DFT results

Q: What does DFT (r2SCAN) give for EuNi5As3 [Cmcm] (remark: metallic, and in good metals electrons carry most of the heat)?
A: The B/G ratio is 2.46, the longitudinal wave velocity is 5.02 km s⁻¹, the sound velocity vT (shear mode) is 2.58 km s⁻¹, the mean acoustic wave velocity is 2.89 km s⁻¹, the T_Debye is 352 K and the minimum lattice contribution to the thermal conductivity is 0.95 W/m·K.

Task: estimate the DFT (r2SCAN) result for Ti5Zn3 [P4/mmm] (remark: metallic, and in good metals electrons carry most of the heat).
Answer: B/G ratio 2.24, longitudinal wave velocity 5.81 km s⁻¹, sound velocity vT (shear mode) 3.07 km s⁻¹, mean acoustic wave velocity 3.43 km s⁻¹, T_Debye 406 K and minimum lattice contribution to the thermal conductivity 1.1 W/m·K